DFT results

Formula & Space group & Method & Unit cell volume [Å³] & Number of formula units Z \\
\hline
C4H8N2O2Se & P-1 & PET-MAD-S 1.6+D3(BJ) (machine-learned potential) & 329.0 & 2 \\